Calculated properties

Crystal	Symmetry	Case	Theory	Remark	Result
Zr4O	R-3	(0001) surface, ending in 3 Zr over O, 3 Zr and O	r2SCAN	-	directionally averaged tensile surface stress 1.3 N/m
Sr2Bi2O7	Imma	Cl on O's site, site 8h at 0 0.09 0.27, in equilibrium with the phases into which the crystal would decompose	r²SCAN with HSE06 band edges	further charges may be stable	E_form at the VBM (q = 0) 2.00 eV
cubic NpLaRb₂O₆	Fm-3m	-	r2SCAN	-	mean atomic volume 17 Å3/atom
rhombohedral Sb₂TeSe₂	R3m	-	the study of doping limits (r²SCAN+rVV10, against HSE06's band edges)	-	n-type Fermi-level limit below EC 0.21 eV; p-type pinning level E_pin − E_VBM -0.25 eV; larger of the doping-limit offsets EC − E_lim(n) and E_lim(p) − EV 0.21 eV
Al₂O₃(01-12) (R-3c) covered by AlAsO₄(01-12) (P3₁21)	-	-	r²SCAN+rVV10	-	work of separation W_sep 1.86 J/m²; minimum atom–atom distance between film and substrate 1.76 Å
orthorhombic Be₂Na₂Si₃O₉	Pnma	-	r2SCAN	-	Si 3p orbital occupancy per atom 0.9; VBM-referenced center of mass of the occupied Si 3p partial DOS -4.54 eV; O 2p orbital occupancy per atom 5.2; VBM-referenced center of mass of the occupied O 2p partial DOS -2.77 eV
monoclinic Fe₂ZrCaSi₂C	Cm	-	r2SCAN	-	size of the Zr NMR quadrupolar coupling CQ 11.3 MHz; highest NQR transition frequency for Zr 3.17 MHz; principal EFG component Vzz at the C site -2.55 ×10²¹ V/m²; ηQ(C) 0.53
monoclinic HfCu₂Rb₂Se₄	C2/m	-	r²SCAN+rVV10	-	formation energy -1.1 eV atom⁻¹
Ca4Sb2Te	I-42d	at 600 K	r²SCAN+rVV10	-	median mean free path Λ of thermal energy carriers 11 nm; median heat-carrier speed 2.3 km s⁻¹; median τ of heat-carrying phonons 3.8 ps
tetragonal Fe₂YGe₂	I4/mmm	-	r2SCAN	-	shear modulus G 58.0 GPa; E 149 GPa; Poisson ratio 0.28; density 6.88 g/cm^3; bulk modulus 113 GPa; elastic anisotropy (universal index) 0.29
trigonal Ni₂H	P-3m1	-	r²SCAN+SOC	-	magnetic anisotropy energy density -0.53 MJ/m³; magnetic anisotropy energy (MAE) -0.038 meV per magnetic atom
orthorhombic BiCu₂O₆P	Pnma	-	r2SCAN	-	root-mean-square displacement of Bi along one axis at 0 K 0.032 Å; root-mean-square displacement of Cu along one axis at 0 K 0.042 Å; root-mean-square displacement of P along one axis at 0 K 0.040 Å; root-mean-square displacement of O along one axis at 0 K 0.058 Å
TaPdS2	R-3m	-	PBEsol	without LO-TO splitting	highest optical phonon frequency at Γ 458 cm⁻¹
monoclinic YLiI₄	P2/m	-	r2SCAN	-	mean atomic volume 39 Å3/atom
orthorhombic V₃ScO₄Cl₄	Fmm2	-	HSE12	-	net spin moment 0.5 Bohr magnetons per atom
hexagonal VTiCAs	P6₃mc	-	r2SCAN	-	unscreened intraband plasma energy 2.43 eV; lowest plasmon frequency 21.46 eV; localized surface plasmon resonance quality factor −ε1/ε2 at 633 nm 0.01; solar absorptance at zero transmittance 45 %; T_vis of a 10 nm film 27 %; width of the hyperbolic frequency range 0.00 eV
monoclinic AlY₄Si₄	C2/m	-	r2SCAN	-	elastic stiffness C44 80.4 GPa; elastic stiffness C55 51.6 GPa; elastic stiffness C66 68.9 GPa; elastic stiffness C15 0.2 GPa; elastic stiffness C25 -0.1 GPa; elastic stiffness C35 10.6 GPa
melt-quenched amorphous 68.4ZrO₂·25Ta₂O₅·6.6Al₂O₃	-	-	r²SCAN with HSE06's shift	a learned potential made the glass	calculated optical gap E_opt from Tauc extrapolation 4.918 eV; refractive index (633 nm) 2.121
hexagonal CuTi₅Sb₃(10-10)	P6₃/mcm	Sb termination above Ti	r2SCAN	-	WF 4.3 eV
tetragonal ordered SrAg₂In₁.₅Ga₀.₅	P-4m2	-	r2SCAN	-	imaginary part of the interband dielectric function at 0.5 eV 63; imaginary part of the interband dielectric function at 0.75 eV 40; imaginary part of the interband dielectric function at 1 eV 28; imaginary part of the interband dielectric function at 1.25 eV 24; imaginary part of the interband dielectric function at 1.5 eV 20; imaginary part of the interband dielectric function at 2 eV 8.0
chalcopyrite MgSiAs2	I-42d	O on As's site, in the growth that favours it most	r²SCAN with HSE06 band edges	-	E_form (EF at midgap) 2.29 eV
monoclinic ordered Hf₀.₅Zr₀.₅Se₀.₅Te₁.₅	Cm	isolated sheet, 1 ML	r²SCAN+D3(BJ)	-	cleavage energy Ecl 0.3 J/m²
orthorhombic ZnCaOSe	Pca2₁	-	HSE06	-	calculated band gap 3.0 eV
monoclinic V₂AgLuTe₄	P2₁/m	-	HSE06	-	calculated band gap 1.7 eV
rhombohedral Sn₂CdSrO₆	R3	-	PBEsol	-	bulk modulus B0 127 GPa
cubic Ti₃AlN₄	Pm-3m	-	r2SCAN	-	λep 0.73; relative contribution of the three lowest phonon branches to λ 43 %; Tc 9.7 K; Tc^aniso 13 K; McMillan superconducting critical temperature 11 K; Tc^AD 11 K
anti-CdI2-type Ti₂O	P-3m1	-	LDA	-	mean atomic volume 12 Å3/atom
orthorhombic Al₂MnTeO₈	Cmmm	-	r²SCAN+U	-	pressure coefficient of the band gap dE_g/dP 16.6 meV/GPa; calculated band gap volume deformation potential -3.53 eV; calculated slope of the minimum direct gap vs. ln(V/V0) -3.63 eV; d ln M/d ln V 0.43; bulk modulus 212 GPa
tetragonal SnAcCa₂N	P4/mmm	-	r²SCAN+rVV10	-	calculated band gap 0.0 eV
LaIrPd	Imma	-	r2SCAN	-	real part ε1 of the complex permittivity for 633 nm light -3.8; ε2 at 633 nm 24
monoclinic MoP₂O₇	C2	-	r²SCAN+U	-	density 3.71 g/cm^3; decomposition energy ΔEd (compound minus competing phases) 20 meV/atom
InPSe3S	P1	-	r²SCAN+SOC	-	intrinsic conductivity normalised by the relaxation time τ at 900 K 2.6e-05 ×10¹⁸ per Ω m s